DFT results

- orthorhombic Ga2Zr (010) (No. 65): RPBE adsorption energy of H by RPBE 0.10 eV, adsorption energy of OH by RPBE -0.83 eV, adsorption energy of H less that of OH by RPBE 0.94 eV